rev-vdW-DF2 predicts that triclinic Pt2 Se1 Te3 (space group No. 1) has a unit cell volume of 148.5 Å³, a number of formula units Z of 1 and a volume per atom of 24.75 Å³.
DFT (PBEsol) predicts that cubic Bi1 Co1 Ti1 (space group No. 216) has a unit cell volume (Z = 4) of 210.5 Å³.
r2SCAN meta-GGA predicts that orthorhombic Lu2 N3 Y1 (space group No. 71) has a conventional cell volume of 165.0 Å³, a number of formula units Z of 2 and a volume per atom of 13.75 Å³.
PET-MAD-S 1.6 (machine-learned potential) gives orthorhombic La1 Mo1 N3 (space group No. 40) a conventional cell volume of 324.3 Å³ and a number of formula units Z of 4.
optB88-vdW gives TiIn (space group P4/mmm) a volume of the unit cell of 38.13 Å³ and a number of atoms in the cell of 2.
PET-OMAD-S (machine-learned potential) predicts that orthorhombic O3 W1 (space group No. 63) has a unit cell volume of 223.3 Å³, a number of atoms in the cell of 16 and a volume per atom of 13.96 Å³.
r²SCAN+D4 predicts that tetragonal O2 Te1 (space group No. 113) has a volume of the unit cell of 102.5 Å³, a number of formula units Z of 2 and a volume per atom of 17.08 Å³.
revTPSS predicts that hexagonal close-packed Al has a unit cell volume (2 atoms) of 32.40 Å³.
r2SCAN meta-GGA gives monoclinic Bi1 In7 Sn5 (space group No. 8) a unit-cell volume of 732.7 Å³ and a number of atoms in the cell of 26.
r2SCAN meta-GGA predicts that TiAs2 (space group P6422) has a unit-cell volume (Z = 3) of 148.6 Å³.
DFT-LDA gives tetragonal CsO₂ a unit cell volume (Z = 2) of 123.5 Å³ and a volume per atom of 20.58 Å³.
r2SCAN meta-GGA gives monoclinic Cu5 Fe3 (space group No. 11) a unit cell volume of 556.3 Å³ and a number of atoms in the cell of 48.
PBE+U gives monoclinic Cr1 Cu2 F7 Li1 (space group No. 15) a unit cell volume (44 atoms) of 548.7 Å³.
PET-MAD-S 1.6 (machine-learned potential) gives tetragonal In1 N2 Sc1 (space group No. 123) a unit cell volume of 47.93 Å³, a number of formula units Z of 1 and a volume per atom of 11.98 Å³.
r²SCAN+U predicts that tetragonal Cs2 Mg1 Ni1 O4 (space group No. 82) has a unit cell volume (16 atoms) of 295.5 Å³.
PET-OMAD-S (machine-learned potential) gives MoSi2-type FeAl2 (space group I4/mmm) a unit cell volume of 74.66 Å³, a number of atoms in the cell of 6 and a volume per atom of 12.44 Å³.
HSE06 hybrid DFT predicts that Ca2Sn2Se3S (space group I4/mmm) has a cell volume V (16 atoms) of 417.3 Å³ and a volume per atom of 26.08 Å³.
r2SCAN meta-GGA predicts that hexagonal Sc2 Se1 Te2 (space group No. 194) has a unit cell volume (Z = 2) of 285.9 Å³.
WC gives delafossite CuRhO2 (space group R-3m) a cell volume (hexagonal axes, Z = 3) of 139.5 Å³.
r2SCAN meta-GGA gives hexagonal B1 Co1 Re2 Si2 Ta3 (space group No. 189) a cell volume (27 atoms) of 367.2 Å³.
PET-MAD-S 1.6 (machine-learned potential) gives tetragonal Ca1 O6 Sr1 Ti2 (space group No. 121) a volume of the unit cell of 230.7 Å³ and a number of formula units Z of 2.
SevenNet-0 (machine-learned potential) predicts that scheelite-type ZrSiO₄ has a volume of the unit cell (Z = 4) of 243.4 Å³.
HSE06 hybrid DFT predicts that tetragonal Ba1 Ca3 Se4 (space group No. 123) has a volume of the unit cell of 233.6 Å³, a number of atoms in the cell of 8 and a volume per atom of 29.20 Å³.
r²SCAN+rVV10+SOC gives tetragonal Ru1 S1 (space group No. 129) a volume of the conventional unit cell (Z = 2) of 71.60 Å³.
r²SCAN+rVV10 predicts that Li2SrI4 (space group I-42m) has a unit-cell volume of 476.0 Å³ and a number of atoms in the cell of 14.
r2SCAN meta-GGA predicts that TaRuCo2 (space group P4/mmm) has a conventional cell volume of 51.00 Å³, a number of atoms in the cell of 4 and a volume per atom of 12.75 Å³.
DFT (PBEsol) gives rhombohedral Fr1 Hg3 K2 Sb2 (space group No. 166) a unit-cell volume (hexagonal axes) of 792.6 Å³ and a number of atoms in the cell of 24.
r2SCAN meta-GGA gives orthorhombic Cd1 Cu2 S2 Si1 Te2 (space group No. 42) a volume of the unit cell of 745.6 Å³, a number of formula units Z of 4 and a volume per atom of 23.30 Å³.
HSE06 hybrid DFT predicts that BeAsP (space group P41212) has a cell volume V of 428.4 Å³ and a number of formula units Z of 8.
r2SCAN meta-GGA predicts that BaPd2As2 (space group P4/mmm) has a unit cell volume (Z = 1) of 111.3 Å³.
r²SCAN+U predicts that monoclinic Ba1 Fe1 Np1 O5 (space group No. 15) has a volume of the unit cell (Z = 4) of 515.2 Å³ and a volume per atom of 16.10 Å³.
DFT (PBEsol) gives monoclinic Ge1 Mo2 Si3 Ti2 (space group No. 6) a unit cell volume of 118.5 Å³ and a number of atoms in the cell of 8.